Calculated properties

[r2SCAN meta-GGA] NbRh5Zn2 [I4/mmm, No. 139]: calculated Eg = 0.00 eV